AgMo$_3$O$_4$(PO$_4$)$_3$ in P$\bar{1}$ by r2SCAN+U => C11 232 GPa, C12 22.0 GPa, C13 36.3 GPa, C22 70.0 GPa, C23 45.6 GPa, C33 125 GPa